Calculated properties

* In2Ga4PSb4As (Pm): DFT-LDA cell volume V 326.2 Å³, number of atoms in the cell 12
* ScMg2TaO6 (scandium magnesium tantalum oxide) (No. 25): SevenNet-0 (machine-learned potential) cell volume 152.3 Å³, number of formula units Z 1, volume per atom 15.23 Å³
* ScInO3 (scandium indium oxide) (No. 148): r²SCAN unit cell volume (hexagonal axes, Z = 6) 366.3 Å³
* BiCu16Zn7GaGe7S32 (No. 1): r2SCANh unit cell volume (64 atoms) 1210 Å³, volume per atom 18.90 Å³
* rutile GeO2: GGA-PBEsol unit cell volume 56.65 Å³, number of atoms in the cell 6, volume per atom 9.441 Å³
* LiPN2 (No. 122): r²SCAN unit-cell volume 148.6 Å³, number of atoms in the cell 16
* Zr3In2Pb3C2 (R-3m): r²SCAN unit-cell volume (hexagonal axes) 642.0 Å³, number of atoms in the cell 30
* 1T-TiSe2: r2SCAN+rVV10 volume of the unit cell (Z = 1) 66.25 Å³
* CsKTe (cesium potassium telluride) (No. 216): GGA-PBEsol volume of the conventional unit cell 615.1 Å³, number of atoms in the cell 12
* Li3Mn(PO4)2 (No. 15): r2SCAN+U unit cell volume 555.5 Å³, number of atoms in the cell 56
* SnV2O4 (tin vanadium oxide) (No. 1): r²SCAN cell volume 411.0 Å³, number of formula units Z 4
* CuScTe2 (copper scandium telluride) (No. 122): r2SCAN+SOC volume of the conventional unit cell 486.2 Å³, number of atoms in the cell 16
* hexagonal Ce2O3: GGA-PBE cell volume (Z = 1) 77.45 Å³
* Cr4Pt3Ge (chromium platinum germanide) (No. 123): GGA-PBE conventional cell volume 114.7 Å³, number of atoms in the cell 8
* MoMn4BP (No. 36): GGA-PBE cell volume (Z = 8) 620.5 Å³
* AgLiCdSiS4 (I-4): MACE-MPA-0 (machine-learned potential) unit-cell volume 352.1 Å³, number of atoms in the cell 16, volume per atom 22.01 Å³
* NiPt (R-3m): PET-OMat-S (machine-learned potential) unit cell volume (hexagonal axes, Z = 3) 80.78 Å³
* V2SnGeH2 (No. 25): GGA-PBE volume of the unit cell (6 atoms) 70.83 Å³
* CaBi2SnO6 (calcium bismuth tin oxide) (No. 187): r²SCAN unit cell volume (Z = 1) 156.8 Å³, volume per atom 15.68 Å³
* Al4GaAs5 (aluminum gallium arsenide) (No. 82): GGA-PBEsol unit cell volume (20 atoms) 457.8 Å³
* Ni6Al2C (nickel aluminum carbide) (No. 225): r²SCAN unit cell volume 379.4 Å³, number of atoms in the cell 36
* Ba4Si3Br2 (No. 14): r2SCAN+rVV10 cell volume 1145 Å³, number of formula units Z 4
* SnGeSi2S8 (Imm2): SevenNet-l3i5 (machine-learned potential) conventional cell volume 494.7 Å³, number of atoms in the cell 24, volume per atom 20.61 Å³
* LaY5N6 (lanthanum yttrium nitride) (No. 12): r²SCAN unit cell volume 367.9 Å³, number of formula units Z 2
* isoferroplatinum (FePt3): PET-OMat-S (machine-learned potential) cell volume 59.62 Å³, number of atoms in the cell 4, volume per atom 14.91 Å³
* Nb-Ga compound Nb3Ga2 (No. 127): rSCAN conventional cell volume (10 atoms) 167.0 Å³
* AlF3 (aluminum fluoride) (No. 227): r²SCAN conventional cell volume (Z = 16) 894.1 Å³
* Ba2Ge3O8 (No. 12): r²SCAN unit cell volume 358.0 Å³, number of atoms in the cell 26
* Be2Br3Cl (No. 8): rev-vdW-DF2 volume of the conventional unit cell 301.4 Å³, number of formula units Z 2
* K6Na6BiAs3 (potassium sodium bismuth arsenide) (No. 8): PET-MAD-S 1.6 (machine-learned potential) volume of the conventional unit cell (Z = 2) 1030 Å³
* V2O5 (vanadium oxide) (No. 199): r²SCAN unit-cell volume (28 atoms) 814.2 Å³
* KCuWN2 (potassium copper tungsten nitride) (No. 115): GGA-PBEsol volume of the unit cell (Z = 1) 82.58 Å³